Calculated properties

| Formula | Space group | Method | Remark | Result |
|---|---|---|---|---|
| Y3HfSb5 | P63/mcm | r²SCAN+rVV10 | - | total magnetic moment per formula unit 0.00 μB |
| ScSi2O6 | C2/m | r²SCAN | - | total spin moment 0.00 μB per formula unit |
| Li3OCl | Pm-3m | r²SCAN | - | magnetic moment 0.00 μB/formula unit |
| Li4Ni2Fe5O12 | P21 | r²SCANh | the magnetic order is undecided | total magnetic moment 8.00 μB/formula unit |
| LaCe2YN4 | P2/m | r²SCAN | - | magnetic moment 0.00 μB/formula unit |
| CoCr5S8 | I-4m2 | r²SCAN | - | total magnetic moment 13.00 μB per formula unit |
| Sm2Mn2Co15 | R-3m | r²SCAN | 4f moments left out | total magnetic moment per formula unit 31.53 μB |
| L12 Fe3Pt | Pm-3m | r²SCAN+rVV10 | - | magnetic moment 9.30 μB per formula unit |
| Na6ZnSe4 | P63mc | r²SCAN+rVV10 | - | net moment 0.00 μB/formula unit |
| Rb2NaMgF6 | Fm-3m | r²SCAN | - | net magnetic moment 1.0 μB/formula unit |
| Bi2S3 | P-3m1 | r²SCANh | - | net moment 0.00 μB per formula unit |
| MoPt2Co | Cmcm | optB88-vdW | other calculations of this phase find no net moment | net moment per formula unit 0.60 μB |
| CoSbO4 | Cmmm | r²SCAN+U | - | total spin moment 0.00 μB/formula unit |
| NiPbF6 | R-3 | LDA | other calculations of this phase find no net moment | net magnetic moment per formula unit 2.04 μB |
| Cu2CdSiTeS3 | Cm | r²SCANh | - | total spin moment 0.00 μB/formula unit |
| BaSrBiZnO6 | F-43m | r²SCAN | the magnetic order is undecided | magnetic moment 0.64 μB/formula unit |
| Y2Ge2O7 | C2/m | r²SCAN | - | magnetic moment 0.00 μB per formula unit |
| WVO4 | I-4m2 | PW91 | another spin order may be lower | magnetic moment 2.50 μB per formula unit |
| AgPdMn2As2 | P-4m2 | PBEsol | not the ground state | total magnetic moment 8.02 μB per formula unit |
| ThTe4 | P21/m | r²SCAN+rVV10 | - | magnetic moment 0.00 μB per formula unit |
| Co3PtNi2 | P2/m | PBEsol | another spin order may be lower | total magnetic moment per formula unit 6.80 μB |
| CeHfF7 | P21 | r²SCAN+U | - | total spin moment 1.00 μB/formula unit |
| Ag4RhNi | I422 | optB86b-vdW | another spin order may be lower | magnetic moment 1.03 μB/formula unit |
| ThGeSe | P4/nmm | r²SCAN+rVV10 | - | magnetic moment 0.00 μB/formula unit |
| TiCdAl38Sb40 | P-4 | r²SCAN+rVV10 | - | total magnetic moment 0.00 μB per formula unit |
| L12 CrPt3 | Pm-3m | PBEsol | - | magnetic moment 2.65 μB/formula unit |
| In2SeS2 | I41/amd | r²SCAN | - | magnetic moment 0.00 μB/formula unit |
| Hf4Zr3N | P6322 | r²SCAN | - | net magnetic moment 0.00 μB per formula unit |
| CaInNpCl6 | P-31c | r²SCAN+U | - | total magnetic moment 4.00 μB per formula unit |
| Y2ScFe9 | R-3m | r²SCAN | - | magnetic moment 19.36 μB/formula unit |
| LiLuY2Al2Hf2O12 | I-42d | HSEsol | - | total magnetic moment 0.00 μB per formula unit |
| PdO2 | P-3m1 | r²SCAN | - | total spin moment 0.00 μB/formula unit |